Calculated properties

At the an optimally tuned hybrid with spin-orbit coupling level, Ba7O2H7Cl3 (R3m) shows a calculated band-gap energy of 2.08 eV.
According to HSE06, MgPd3S6 (#12) has a calculated band-gap energy of 0.95 eV.